Computed values

Within r²SCAN, Hf<sub>2</sub>PdZn<sub>6</sub> (P-3m1, no. 164) is found to have a hafnium 5d density of states at the Fermi energy per eV per hafnium atom of 1.35, a palladium 4d density of states at the Fermi energy per eV per palladium atom of 0.37 and a zinc 3d density of states at the Fermi energy per eV per zinc atom of 0.015. Ba2Pd5P (I4mm) was studied in r²SCAN, where its barium 5d density of states at the Fermi energy per eV per barium atom equals 0.099, its palladium 4d density of states at the Fermi energy per eV per palladium atom equals 0.20 and its phosphorus 3p density of states at the Fermi energy per eV per phosphorus atom equals 0.38. NiPt<sub>2</sub>Se<sub>6</sub> (C2/m, no. 12) was studied in r²SCAN+rVV10, where its nickel 3d density of states at the Fermi energy per eV per nickel atom equals 0.14, its platinum 5d density of states at the Fermi energy per eV per platinum atom equals 0.049 and its selenium 4p density of states at the Fermi energy per eV per selenium atom equals 0.12. Within r²SCAN, Co<sub>9</sub>Ge<sub>4</sub>B<sub>2</sub> (I-42m, no. 121) is found to have a cobalt 3d density of states at the Fermi energy per eV per cobalt atom of 0.54, a germanium 4s density of states at the Fermi energy per eV per germanium atom of 0.027, a germanium 4p density of states at the Fermi energy per eV per germanium atom of 0.13 and a boron 2p density of states at the Fermi energy per eV per boron atom of 0.12. Within r²SCAN, YMoGe (Pnma) is found to have an yttrium 4d density of states at the Fermi energy per eV per yttrium atom of 0.44, a molybdenum 4d density of states at the Fermi energy per eV per molybdenum atom of 0.70, a germanium 4s density of states at the Fermi energy per eV per germanium atom of 0.006 and a germanium 4p density of states at the Fermi energy per eV per germanium atom of 0.11. Within r²SCAN, Y<sub>2</sub>Fe<sub>3</sub>Ga<sub>9</sub> (Cmcm, no. 63) is found to have an yttrium 4d density of states at the Fermi energy per eV per yttrium atom of 0.46, an iron 3d density of states at the Fermi energy per eV per iron atom of 0.87, a gallium 4s density of states at the Fermi energy per eV per gallium atom of 0.022 and a gallium 4p density of states at the Fermi energy per eV per gallium atom of 0.16. YCoSi (Pnma, no. 62) was studied in r²SCAN, where its yttrium 4d density of states at the Fermi energy per eV per yttrium atom equals 0.62, its cobalt 3d density of states at the Fermi energy per eV per cobalt atom equals 0.88 and its silicon 3p density of states at the Fermi energy per eV per silicon atom equals 0.41. Within r²SCAN+rVV10, CuSBr (P-3m1, no. 164) is found to have a copper 3d density of states at the Fermi energy per eV per copper atom of 0.31, a sulfur 3p density of states at the Fermi energy per eV per sulfur atom of 0.33 and a bromine 4p density of states at the Fermi energy per eV per bromine atom of 0.23.